| Formula | Symmetry | System | Method | Coefficient of the T-linear term in the electronic heat capacity [mJ/(mol K²)] |
|---|---|---|---|---|
| orthorhombic SmNi2P2 | Fmmm, orthorhombic | +3% biaxial strain in (001), no Poisson relaxation | PBEsol+DMFT | 4.730 |
| Nb3TiC2Ge2 | P3m1 | - | PBEsol+DMFT | 11.888 |
| CoPtAl$_{2}$ | P1 | - | PBEsol+DMFT | 10.236 |
| CoNiCuSn | Amm2 | 1 + 1 superlattice | PBEsol+DMFT | 10.276 |
| La$_{5}$Nb$_{2}$O$_{12}$ | C2/m | +1.5% uniaxial strain along [100] | PBEsol+DMFT | 6.40 |
| VPd$_{2}$Pt | P4/mmm | -2.4% biaxial strain in the (100) plane, other dimensions held | PBEsol+DMFT | 44.36 |
| Ti5Te4 | I4/m | - | PBEsol+DMFT | 22.410 |
| Pd$_{2}$CuIn | P4/mmm | - | PBEsol+DMFT | 2.064 |
| Cr3FeCo4 | I4/mmm | - | PBEsol+DMFT | 37.968 |
| TiAl$_{2}$ | Cmcm | on the lattice of MoAl2 | PBEsol+DMFT | 4.656 |
| BaVMnP2 | I-4m2 | -1.5% biaxial strain in the (001) plane | PBEsol+DMFT | 31.380 |
| ScReNi$_{4}$ | F$\bar{4}$3m | - | PBEsol+DMFT | 41.622 |
| ordered ZrFe$_{4}$Si$_{0.5}$Ge$_{1.5}$ | Amm2 | - | PBEsol+DMFT | 47.712 |
| Cu$_{2}$VTeS$_{3}$ | Cm | +1.5% biaxial strain in the (001) plane | PBEsol+DMFT | 11.095 |
| Sr3MnN3 | P63/m | -1% biaxial strain in the (0001) plane | PBEsol+DMFT | 51.219 |
| TiPd$_{2}$Zn$_{3}$ | P4mm | - | PBEsol+DMFT | 18.000 |
| Co3Ni | Pm-3m | at 8 GPa | PBEsol+DMFT | 62.92 |
| Zr$_{2}$TiCN$_{2}$ | P3m1 | - | PBEsol+DMFT | 4.992 |
| SnNi$_{4}$S$_{4}$ | I$\bar{4}$2m | - | PBEsol+DMFT | 26.505 |
| Sn$_{2}$VMo$_{2}$Se$_{10}$ | P$\bar{3}$m1 | - | PBEsol+DMFT | 39.51 |
| NbRuFe$_{4}$ | F$\bar{4}$3m | - | PBEsol+DMFT | 120.72 |
| PdAu3 | I4/mmm | - | PBEsol+DMFT | 2.728 |
| NiCu5 | P-3m1 | - | PBEsol+DMFT | 8.964 |
| VCo$_{4}$Ga$_{3}$ | I4/mmm | - | PBEsol+DMFT | 48.696 |